Within r2SCAN meta-GGA, tetragonal NaLi₂VS₄ (No. 121) is found to have a calculated band gap of 1.68 eV.